Simulation summary

[rVV10] ordered W₀.₂₅Mo₀.₇₅Te₂ (P-6m2, no. 187): unit-cell volume = 319.1 Å³, number of atoms in the cell = 12
[PET-MAD-S 1.6+D3(BJ) (machine-learned potential)] bismuth oxide Bi₂O₃ (Fdd2, no. 43): volume of the conventional unit cell (Z = 8) = 662.6 Å³
[PET-MAD-S 1.6 (machine-learned potential)] indium gallium selenide InGaSe₃ (Cm, no. 8) (remark: doubtful: it relaxed to a cell whose proportions differ from the given one's by over 8%): cell volume (20 atoms) = 511.3 Å³
[PBEsol] intermetallic CaTaPd₆ (P4/mmm, no. 123): conventional cell volume = 125.8 Å³, number of atoms in the cell = 8, volume per atom = 15.72 Å³